DFT results

compound; space group; system; theory; result
GaB₂NP₂; P3m1; -; PET-OMAD-S (machine-learned potential); "lowest ω_opt(Γ) (< 0 if imaginary) 135.4 cm^-1; κ_l,avg (300 K) 114.2 W/(m·K); κ_ph(300 K) perpendicular to the c axis 137.4 W/(m·K); c-axis κ_lat at 300 K 67.70 W/(m·K); isotopically pure lattice thermal conductivity κ_pure at 300 K, averaged over x, y and z 123.9 W/(m·K)"
V₅TaC₄; C2/m; -; DFT (PBEsol); lowest ω_opt(Γ) (< 0 if imaginary) 157.5 cm^-1
V₂TaN; C2/m; -; rev-vdW-DF2; lowest ω_opt(Γ) (< 0 if imaginary) 166.0 cm^-1
HfIr; P4/mmm; -; DFT (r2SCAN); lowest ω_opt(Γ) (< 0 if imaginary) 125.5 cm^-1
Tl₂SbBi; I4̄2d; -; PET-OMAD-S (machine-learned potential); lowest ω_opt(Γ) (< 0 if imaginary) 15.43 cm^-1
Sc₄PSe₃; Pm3̄m; -1% biaxial strain in the (111) plane; PET-OMAD-S (machine-learned potential); lowest ω_opt(Γ) (< 0 if imaginary) 78.08 cm^-1
Pb₂Cu₂ScCa; P3̄m1; -; hybrid DFT (HSE06); lowest ω_opt(Γ) (< 0 if imaginary) 53.63 cm^-1
rock-salt PbSe; Fm-3m; +0.5% biaxial strain in the (110) plane; r2SCAN+rVV10; lowest ω_opt(Γ) (< 0 if imaginary) 35.45 cm^-1
Sr₂CP₂ClBr; Cm; -; DFT (PBEsol); "lowest ω_opt(Γ) (< 0 if imaginary) 40.80 cm^-1; mean high-frequency relative permittivity 5.213; static refractive index n(0) averaged over directions 2.283"
AlSc₃O; Pm3̄m; -; DFT (PBEsol); "lowest ω_opt(Γ) (< 0 if imaginary) 231.7 cm^-1; electron-phonon coupling strength λ 0.334; electron mean free path at 300 K 5.286 nm"
CdMg₃O₄; C2/m; -; DFT (r2SCAN); "lowest ω_opt(Γ) (< 0 if imaginary) 147.6 cm^-1; κ_l,avg (300 K) 7.793 W/(m·K); isotopically pure lattice thermal conductivity κ_pure at 300 K, averaged over x, y and z 7.994 W/(m·K)"
SnOs₂Ti; Fm3̄m; on the lattice of TiOs2Ge; DFT (r2SCAN); lowest ω_opt(Γ) (< 0 if imaginary) 214.0 cm^-1
Al₂Ta; P6/mmm; on the lattice of ZrAl2; SevenNet-l3i5 (machine-learned potential); lowest ω_opt(Γ) (< 0 if imaginary) 66.95 cm^-1
HfGeTe; P4/nmm; -; hybrid DFT (HSE06); lowest ω_opt(Γ) (< 0 if imaginary) 63.22 cm^-1
ThCu₂Sb₂; P3̄m1; -; DFT (LDA); lowest ω_opt(Γ) (< 0 if imaginary) 43.16 cm^-1
LiCsSe; P4/nmm; -; DFT (PBEsol); "lowest ω_opt(Γ) (< 0 if imaginary) 55.86 cm^-1; mean high-frequency relative permittivity 4.602; mean linear expansion coefficient α at 300 K 29.88 ppm/°C; linear thermal expansivity normal to the c-axis at 300 K 31.85 ppm/°C; c-axis coefficient of thermal expansion (CTE) at 300 K 25.92 ppm/°C; heat-capacity-weighted average of the mode Grüneisen parameters at 300 K 1.320"
MoTa₂Si; P4₂/mmc; -; DFT (PBEsol); "lowest ω_opt(Γ) (< 0 if imaginary) 86.65 cm^-1; 300 K lattice-scattering resistivity in the basal plane 45.37 μΩ·cm; ρ_c (phonon-limited, 300 K) 45.59 μΩ·cm; electron-phonon coupling strength λ 0.449; electron mean free path at 300 K 5.261 nm"
Au₂Cs₃I; P4/mmm; -; SevenNet-0 (machine-learned potential); lowest ω_opt(Γ) (< 0 if imaginary) 11.63 cm^-1
SbTe₅; P2/m; +2% biaxial strain in the (001) plane; DFT (r2SCAN); lowest ω_opt(Γ) (< 0 if imaginary) -55.22 cm^-1
AgScO; P4/nmm; -; AM05; lowest ω_opt(Γ) (< 0 if imaginary) 62.88 cm^-1
VSSe; P3m1; -; rVV10; lowest ω_opt(Γ) (< 0 if imaginary) 15.47 cm^-1
ZnIrLa; P6̄m2; -; PET-MAD-S 1.6 (machine-learned potential); lowest ω_opt(Γ) (< 0 if imaginary) 54.88 cm^-1
Ga₃CuIn₂O₆; C2/m; -; DFT (PBEsol); lowest ω_opt(Γ) (< 0 if imaginary) 29.05 cm^-1
GaAlTe2; P-6m2; -; DFT (LDA); lowest ω_opt(Γ) (< 0 if imaginary) 19.91 cm^-1